1. GeO2 (P42/mnm), Br migration by the interstitial mechanism, rutile, charge +1: r2SCAN meta-GGA E_mig along [0 0 1] 0.79 eV, upper-bound migration barrier for 3D percolation 1.37 eV
2. C3Hf2OSn2 (R-3m, rhombohedral), at 15 gigapascals: GGA-PBEsol DOS within ~0.2 eV of E_F 0.308 states/eV per atom, Hill shear modulus 119.8 GPa, Hill Young's modulus E_H 309.3 GPa, elastic modulus C11 476.8 GPa, elastic modulus C12 150.0 GPa, elastic modulus C13 146.5 GPa
3. Zn0.9375Mg0.0625Se/MgS on GaAs(001): HSE06 + SOC barrier height for electrons going from Zn0.9375Mg0.0625Se to MgS 0.558 eV, barrier height for holes going from Zn0.9375Mg0.0625Se to MgS 1.61 eV, computed band gap E_g of Zn0.9375Mg0.0625Se 2.37 eV, computed band gap E_g of MgS 4.53 eV
4. MnNi4O5 (R-3m, rhombohedral): r²SCAN+U energy by which FM order is favored over the best competing order -105 meV per magnetic atom
5. fluorite CeO2, substitutional Tm on the Ce site: r²SCAN with HSE06 band edges (remark: further charges may be stable) number of unpaired electrons outside 4f shells in charge state +2 1, number of unpaired electrons outside 4f shells in charge state +1 0.00, number of unpaired electrons outside 4f shells in charge state -1 0.00
6. Sc3CoIn2 (P4/mmm), at 15 GPa: GGA-PBEsol (remark: doubtful: differences from other cells or methods may come from unequal k-meshes, smearings or other settings) MCA energy (positive for easy-axis anisotropy) 0.001 meV/atom, magnetocrystalline anisotropy energy per unit volume (positive values favor an easy axis) 0.006 MJ/m³
7. CaCu4P3 (P4/mmm), (102) surface, ending in Cu over P: r2SCAN meta-GGA work function 4.37 eV
8. Si2V3W3 (R32, rhombohedral): r2SCAN meta-GGA bulk modulus B_0 256 GPa
9. C8H10N4NiO6 (P2_1/c, monoclinic): r²SCAN+rVV10 cell volume per atom 9.3 Å³/atom
10. AgPd2S3 (P-3m1), at 300 K: r2SCAN meta-GGA cutoff frequency for 50% of the phonon heat transport in 100 nm grains 66 cm⁻¹, cutoff frequency for 90% of the phonon heat transport in 100 nm grains 268 cm⁻¹
11. AuCuSe3 (Pnma, orthorhombic): r2SCAN meta-GGA average partial charge on copper by Bader partitioning 0.46 e, average partial charge on gold by Bader partitioning 0.17 e, average partial charge on selenium by Bader partitioning -0.21 e
12. Ba3S2Se5Th (Imm2, orthorhombic), substitutional Br on the S site: HSE06 hybrid DFT transition level ε(+1/-1) measured from the VBM 1.01 eV, transition level ε(+1/-1) measured down from the CBM 1.47 eV
13. ClLa3O8Si2 (C2/c, monoclinic), at T = 300 K: r2SCAN meta-GGA κ_L along a in a single 100 nm grain 1.2 W/(m·K), lattice contribution to the thermal conductivity along b within one grain of size 100 nm 1.2 W/(m·K), lattice thermal conductivity κ_L of an individual 100 nm crystallite along the c axis 1.6 W/(m·K)
14. InS (R-3m, rhombohedral), (0001) biaxial strain, ε_∥ = -3%, ε_⊥ = 0: B1WC computed minimum direct band gap 2.076 eV [lab value: unstrained InS (β, orthorhombic): smallest direct gap = 2.58 eV]
15. orthorhombic LaScO3(100)/cubic KZnF3(110) heterostructure: r²SCAN+rVV10 with HSE06 band edges barrier height for holes going from LaScO3 to KZnF3 1.60 eV, barrier height for electrons going from KZnF3 to LaScO3 1.07 eV
16. O4SrTm2 (Pnma, orthorhombic), at T = 600 K: r2SCAN meta-GGA third-order force as a percentage of the second-order force for classical thermal displacements 21, percentage of the inverse lifetime of heat-carrying phonons due to four-phonon collisions 11, Wigner coherence term as a percentage of total κ_L 18